compound	symmetry	method	result
Zr₂Ta₂NbFe	C2/m	GGA-PBEsol	unit cell volume (Z = 2) 217.2 Å³
YPdAl₂	Cmcm	SevenNet-l3i5 (machine-learned potential)	unit cell volume 306.6 Å³; number of formula units Z 4
Li₅Ge₂	R3̄m	r²SCAN	unit cell volume (hexagonal axes, 21 atoms) 309.8 Å³; volume per atom 14.75 Å³
rock-salt TiC	-	SevenNet-l3i5 (machine-learned potential)	unit cell volume (8 atoms) 81.47 Å³
ZnSe	-	HSE06	unit cell volume 185.4 Å³; number of formula units Z 4
TlAuZrTe₃	P2₁/m	r2SCAN+rVV10	unit cell volume 352.6 Å³; number of atoms in the cell 12; volume per atom 29.38 Å³
BaSr₃S₄	P4/mmm	PET-OMat-S (machine-learned potential)	unit cell volume 235.6 Å³; number of formula units Z 1
Sr₅Bi₂O₂	P4/mmm	HSE06	unit cell volume 260.0 Å³; number of atoms in the cell 9; volume per atom 28.89 Å³